DFT results

Crystal	Symmetry	System	Functional	Result
Mg3TeO6	R-3, No. 148	self-trapped hole	r²SCAN	trapping energy 0.80 eV; Et − Ev 2.18 eV; energy cost of the lattice distortion 1.38 eV; migration barrier 0.14 eV
Ba2Hf3O8	C2/m, No. 12	self-trapped hole	r²SCAN	trapping energy 0.82 eV; Et − Ev 2.20 eV; energy cost of the lattice distortion 1.38 eV